compound; space group; case; method; remark; result; experiment
trigonal magnesium fluorosulfate (MgS2O6F2); P-3; -; r²SCAN+rVV10; -; stiffness coefficient c15 -1.1 GPa; -
monoclinic cobalt metavanadate (CoV2O6); C2/m; -; optB86b-vdW; doubtful: it includes the strain energy of another functional's geometry; formation energy from the elements -2.12 eV per atom; -
orthorhombic Sc2ZrCo4Ge4; Immm; -; r2SCAN meta-GGA; -; "minimum Co–Ge interatomic distance 2.39 Å; minimum Sc–Ge interatomic distance 2.77 Å; minimum Zr–Ge interatomic distance 2.78 Å"; -
hexagonal Zr2V3Ni; P63/mmc; -; r2SCAN meta-GGA; -; compression modulus 136 GPa; -
monoclinic ordered Ge0.125Si0.875; P2/c; -; r2SCAN meta-GGA; -; "lattice parameter a 7.732 Å; unit cell dimension b 5.466 Å; lattice parameter c 8.642 Å"; -
orthorhombic InAsS3; Pnma; Mg_In; DD-RSH-CAM; -; "(+1/−1) charge transition level above the VBM 0.92 eV; (+1/−1) charge transition level below the CBM 0.95 eV"; -
tetragonal LaZnAl2Si; I4mm; -; r2SCAN meta-GGA; -; volume 19.4 Å3/atom; -
tetragonal LaAuZn2Ge; I4mm; Ni_Au, 1 out of 5; PET-OMat-S (machine-learned potential); -; energy of substitution 0.57 eV; -
Sc2PtAuGe2; P3m1; -; r2SCAN meta-GGA; -; "L* (CIELAB colour) 76; a* (CIELAB colour) 1; color parameter b* -2; C*ab 2"; -
Pmmn Cu3Sn(001) on P4/nmm PbBrF(001); -; -; r²SCAN+rVV10; -; "shortest nearest-neighbor distance across the interface 3.60 Å; interface dipole (ID) -0.40 eV"; -
monoclinic Hf3PTe3; P21/m; V_Te^{×} (3-fold site), supercell of 28 atoms; HISS; -; DOS near EF (about ±0.4 eV) 0.305 states/eV per atom; -
zinc-blende GaP; F-43m; -; r2SCAN meta-GGA; -; formation energy from the elements -0.52 eV per atom; formation enthalpy -24.4 kcal/mol (sphalerite, 298 K, dissociation pressure)
tetragonal TiW7; P4/mmm; dilute solid solution of palladium; r2SCAN meta-GGA; "it replaces W; with a chemical potential of -0.03 eV for the replaced atom"; solution energy relative to the elemental solute 1.07 eV; -
trirutile iron tellurate; -; -; r²SCAN+U and HSE06; -; "electronic contribution to the dielectric constant 4.94; ionic contribution to the dielectric constant 11.8; refractive index 2.22; birefringence δ 0.140; reflectance R (hν < Eg) 0.144; αe 13.2 Å³ per formula unit"; -
orthorhombic Nb4Cr5MnFe2; Amm2; -; r2SCAN meta-GGA; -; volume 13.9 Å3/atom; -
InMo3Se3; P63/m; -; r²SCAN with spin–orbit coupling; The undoped crystal's own electrons and holes change the coefficient by 10 μV/K or more up to 10²⁰ per cm³ at 300 K, up to 10²⁰ at 600 K and up to 10²⁰ at 900 K, and the second set's often at heavier doping and lower temperature too. Those values, of which some even have their sign reversed, hang on the overlap, and on giving electrons and holes the same relaxation time. r2SCAN can close a real gap. HSE06 gives these bands no gap; "carrier concentration n = p in the undoped material at 300 K 4.9e+19 cm^-3; carrier concentration n = p in the undoped material at 600 K 7.5e+19 cm^-3; carrier concentration n = p in the undoped material at 900 K 1.2e+20 cm^-3"; -
TlClO4; Pnma; holes; r²SCAN with spin–orbit coupling; -; "Seebeck coefficient α for a doping density of 1e+18/cm³ at 300 K 638 μV/K; Seebeck coefficient α for a doping density of 1e+19/cm³ at 300 K 440 μV/K; Seebeck coefficient α for a doping density of 1e+20/cm³ at 300 K 245 μV/K; Seebeck coefficient α for a doping density of 1e+21/cm³ at 300 K 83 μV/K"; -
LuMnO3; P63cm; -; vdW-DF-cx; -; m_spin(Mn) 3.03 μB; ordered moment 3.7 μB (hexagonal, for Mn, 4.2 K)
cubic BaO(100)/rhombohedral Ba3As2O8(01-12) stack; -; -; r²SCAN+rVV10; -; "ideal work of separation 0.586 J/m2; shortest nearest-neighbor distance across the interface 2.50 Å; interface dipole (ID) -0.330 eV"; -
cubic ordered Mg0.25Zn0.75Te; P-43m; -; GGA-PBEsol; -; "wavenumber of the lowest-lying optical phonon at the Brillouin zone centre (negative if imaginary) 51.26 cm-1; average ε∞ 8.089; static refractive index n(0) averaged over directions 2.844; optical birefringence (extraordinary minus ordinary) 0.000"; -
tetragonal Ba2MnGe2O7; P-421m; -; HSE06 hybrid DFT; -; calculated minimum direct band gap 3.51 eV; -
cubic Ca3BiN(110)/cubic K2PtCl6(110) stack; -; -; r²SCAN+rVV10; -; "ideal work of separation 1.46 J/m2; shortest nearest-neighbor distance across the interface 2.66 Å"; -
AgCdAlTe3; Cm; -; r²SCAN with spin–orbit coupling; -; "SOC-induced valence-band spin splitting 2 meV; coefficient α of the SOC-induced valence-band spin splitting 0.23 eV Å; spin-orbit-induced spin splitting in the conduction band 1 meV; conduction-band spin-splitting constant α 0.16 eV Å"; -
monoclinic Na2Ni(SO4)2·4H2O; P21/c; -; r²SCAN+U shifted to the HSE06 gap; -; "photon energy hν at the 1 per micron onset of direct absorption 6.31 eV; calculated onset–gap separation (E_onset − E_gap) 0.21 eV; photon energy hν at the 10 per micron onset of direct absorption 6.49 eV; absorption coefficient at 589 nm from direct transitions 0.00 per μm; photovoltaic efficiency limit of a 0.5 μm film from direct optical transitions 0.0 %"; -